| Compound | Symmetry | Theory | Result |
|---|---|---|---|
| RuRhAl2 | P4/mmm | vdW-DF-cx | volume of the unit cell 53.47 Å³; number of formula units Z 1 |
| YWN3 | C2/c | DFT-r2SCAN | volume of the conventional unit cell (40 atoms) 607.9 Å³ |
| K2NiF4-type Sr2CrO4 | - | DFT-r2SCAN | volume of the unit cell 179.9 Å³; number of formula units Z 2 |
| C15 ZrV2 | - | vdW-DF2 | unit cell volume 417.6 Å³; number of formula units Z 8 |
| V7Co6B2C6 | P6/m | DFT-PBE | unit cell volume (21 atoms) 204.1 Å³ |
| USSe | Pnma | rVV10 | unit cell volume 272.8 Å³; number of atoms in the cell 12 |
| W5N6 | P6_3/mcm | DFT-PBE | cell volume V 236.3 Å³; number of atoms in the cell 22 |
| CoNiAl5 | Cm | MACE-MPA-0 (machine-learned potential) | unit-cell volume 193.5 Å³; number of atoms in the cell 14 |